DFT results

amorphous Co0.78Zr0.15B0.07
functional: r²SCAN
remark: a learned potential made the glass
mass density: 8.26 g/cm^3

CaSrSe2 (R-3m, no. 166), (21-34) face, top layer CaSrSe2, then CaSrSe2
functional: r2SCAN+rVV10
outward relaxation of surface Se atoms relative to the slab center: 0.03 Å
outward relaxation of surface Sr atoms relative to the slab center: -0.04 Å
outward relaxation of surface Ca atoms relative to the slab center: -0.24 Å